Calculated properties

CuCr2Se4 [Fd-3m]
functional: DFT-PBE
net magnetic moment per formula unit: 5.18 μB

tetragonal Cs₂RbMnF₆ [I4/mmm, no. 139]
functional: PBE+U
net magnetic moment per formula unit: 4.0 μB

tetragonal Cs₂NaVClF₅ [I4mm, no. 107]
functional: DFT-PBEsol
remark: another spin order may be lower
net magnetic moment per formula unit: 2.0 μB

tetragonal Mg₅Al₁₆O₃ [I4/mmm, no. 139]
functional: DFT-r2SCAN
net magnetic moment per formula unit: 0.00 μB